## CsLiBaF4 (space group Cmcm)
r²SCAN shifted to the HSE06 gap results
refractive index for 589 nm light polarised parallel to the a-axis: 1.55
nb(589 nm): 1.55
refractive index along the c axis at 589 nm: 1.54

## tetragonal cesium copper chloride (Cs2CuCl5) (space group I4mm, No. 107)
r²SCAN+rVV10 shifted to the HSE06 gap results
n⊥c (λ = 589 nm): 1.16
refractive index along the c axis at 589 nm: 0.75